Computed values

C14H10BrN3 (space group #9) was studied in r2SCAN+rVV10, where its heat of formation equals 0.08 eV per atom.
CoPd4Ni2Cu (space group P4mm) (+2% biaxial strain in the (001) plane) was studied in hybrid DFT (HSE06) (remark: doubtful: it relaxed to a cell whose proportions differ from the given one's by over 8%), where its theoretical bandgap energy equals 0.00 eV.
ZrSn2O6 (space group Pbcn) was studied in DFT (r2SCAN), where its net magnetic moment μ equals 0.00 μB/atom.
Within r2SCAN+rVV10, CuRbSbCl5 (space group #15) is found to have an electric field gradient (EFG) V_zz at rubidium nuclei of 4.78 ×10²¹ V/m², a quadrupole asymmetry parameter for rubidium of 0.21, a magnitude of e²qQ/h at the Rb site of 15.4 MHz, a highest zero-field quadrupole resonance frequency of the Rb nuclei of 7.76 MHz, an electric field gradient (EFG) V_zz at copper nuclei of -0.72 ×10²¹ V/m² and a quadrupole asymmetry parameter for copper of 0.41.
ZnAu2Sc3 (space group #164) was studied in DFT (r2SCAN), where its ρλ along the worst axis equals 20.4 ×10⁻¹⁶ Ω m².
rhombohedral ScCuO2 (300 K) was studied in DFT (r2SCAN), where its phonon thermal conductivity equals 23 W/(m K), its phonon thermal conductivity of the isotopically pure crystal equals 24 W/(m K), its lattice contribution to the thermal conductivity with 100 nm grains equals 12 W/(m K), its thermal diffusivity of the lattice equals 9.0 mm²/s, its C_V equals 2.56 MJ/(m³ K) and its heat-capacity-weighted anharmonic phonon linewidth as a percentage of frequency equals 1.6.
Within r2SCAN+U, Rb2KMn2F7 (space group I4/mmm) is found to have an electron effective mass in the ab plane of 0.50 m_e and an electron effective mass along c of 0.55 m_e.
Within DFT (r2SCAN), CdK2SiO4 (space group #29) is found to have an effective mass of electrons along the crystallographic a axis of 0.48 m_e, an electron effective mass along c of 0.48 m_e and an electron effective mass along b of 0.49 m_e.
Fluorine incorporated on the oxygen sublattice in K4(H2P2O7)2·H2O (space group #15) (4e site at (0, 0.5, 0.25), most favorable growth conditions for the defect) was studied in r2SCAN with HSE06 band edges, where its formation energy with the Fermi level at midgap equals 0.88 eV.
PuScRbBr6 (space group #163) was studied in r2SCAN+U, where its net magnetic moment μ equals 0.67 μB/atom.
MgH2Se2O6 (space group #14) was studied in DFT (r2SCAN), where its average on-site IFC (Mg) equals 159 N/m, its average on-site IFC (H) equals 201 N/m, its average on-site IFC (Se) equals 564 N/m and its average on-site IFC (O) equals 290 N/m.
Within HSE06+SOC, the junction between GaAsSb (37.5% Sb) and InP (substrate: InP(110)) is found to have a barrier height for electrons going from the first layer to the second layer of -0.003 eV, a barrier height for holes going from the first layer to the second layer of 0.798 eV, a theoretical E_g(first layer) of 0.589 eV and a theoretical E_g(second layer) of 1.384 eV.
Ga2Ca2S5 (space group #164) was studied in rVV10, where its CBM effective mass equals 0.18 m_e.
Sc2S3 (space group #2) was studied in DFT (r2SCAN), where its Sc–S nearest-neighbor distance equals 2.54 angstrom.
Mn2Co3Si (space group P63/mmc) was studied in DFT (r2SCAN), where its largest atomic magnetic moment equals 3.73 μ_B, its J_s equals 1.99 T, its spin polarization ratio at the Fermi energy (absolute value) equals 48 % and its lowest energy among non-FM spin configurations, referenced to FM equals 53 meV per magnetic atom.
Within DFT (r2SCAN), a SnMg(110) slab (space group #123) is found to have a surface energy γ of 0.50 J/m².
Within DFT (r2SCAN), MnBaSbSe4 (space group #14) is found to have an atomic volume of 28.6 Å³ per atom.
Ni4ZrHfSi4 (space group #65) (SL with (m, n) = (1, 1)) was studied in PBEsol+DMFT, where its maximum PM-phase persistent d-shell moment equals 0.056 μ_B, its largest instantaneous d-shell magnetic moment equals 0.961 μ_B and its quasi-particle mass in units of the bare band mass equals 1.137.
Within PBEsol+D3(BJ), phosphorus incorporated on the selenium sublattice in Hg3Se2Cl2 (space group #199) (site fraction 1/8) is found to have a net μ_spin per cell of 1 μ_B and a highest spin moment of any atom of 0.467 μ_B.
double perovskite RuLa2NaO6 was studied in DFT (r2SCAN), where its CBM effective mass equals 4.30 m_e.
Within DFT (r2SCAN), Ag2YF6 (space group #71) is found to have a slope of ln(magnetic moment) vs. ln(volume) of 0.11 and a bulk modulus of elasticity of 87.7 GPa.
Within r2SCAN+rVV10 with HSE06 band edges, Se vacancy in La4N2Se3 (space group C2/c) (site 4e at 0 0.4 0.25) (remark: further charges may be stable) is found to have a ZPL energy for hole capture by the +1 charge state of 1.61 eV, a relaxation energy for hole capture in charge state +1 of 0.41 eV, an average vibrational quantum for hole capture by a center of charge +1 of 32 meV, a lower-bound estimate of the Huang–Rhys parameter S for hole trapping in charge state +1 of 12.6 and a peak emission energy E_em for hole capture at charge +1 (if radiative) of 1.21 eV.
Within r2SCAN+rVV10 with HSE06 band edges, HfNI on SnSe is found to have a barrier height for electrons going from the bottom layer to the top layer of -0.732 eV.
Within r2SCAN+U, V2Mn5Pb3O16 (space group #164) is found to have a m_e* (DOS) of 2.1 m_e, an effective density of states in the conduction band at 300 K of 7.5e+19 per cm³, an energy separation to the next conduction band of the same spin of 0.15 eV, an E_CBM(opposite spin) − E_CBM of 0.65 eV, an effective mass (holes) of 8.9 m_e and a hole density-of-states effective mass of 7.0 m_e.
HfSe3 (space group P21/m) (-0.75% uniaxial strain along [010]) was studied in rVV10, where its lowest zone-centre optic mode frequency (negative when imaginary) equals 43.53 1/cm.
Y2PtAg (space group Fm-3m) was studied in DFT (r2SCAN), where its CIELAB lightness equals 65, its colour parameter a* equals 15, its color parameter b* equals 12 and its C* equals 20.
BaH4P2O4 (space group #68) was studied in r2SCAN and r2SCAN+rVV10, where its static ε_r equals 5.2.
Ag2LaO4 (space group #15) was studied in DFT (r2SCAN), where its atomic volume equals 13.8 Å³ per atom.
Within DFT (r2SCAN), MoV (space group #221) is found to have an atomic volume of 14.3 Å³ per atom.
Within DFT (r2SCAN), BaSnP2O8 (space group #147) is found to have an rms thermal displacement of O atoms parallel to c at 298 K of 0.111 angstrom and an rms displacement of O perpendicular to c at 298 K of 0.095 angstrom.
ZnMo2 (space group #164) was studied in DFT-PBEsol, where its atomic volume equals 14.8 Å³ per atom.
Within MS2, TiTe3Se (space group Ama2) is found to have a DOS near E_F (about ±0.2 eV) of 0.250 states/eV per atom.